At the r2SCAN level, orthorhombic Li₃NbO₄ (trilithium niobate) (space group Pmn2₁, orthorhombic) (at 300 K) shows a lattice contribution to the thermal conductivity along a within one grain of size 100 nm of 7.7 W/(m·K), a phonon thermal conductivity in the b direction inside one 100 nm grain of 5.9 W/(m·K) and a phonon thermal conductivity in the c direction inside one 100 nm grain of 10 W/(m·K).